Computed values

Crystal	Space group	Functional	Unit cell volume (Z = 2) [Å³]	Volume per atom [Å³]
Cu4ZrSnTe6	Cm	DFT (PBEsol)	667.2	27.80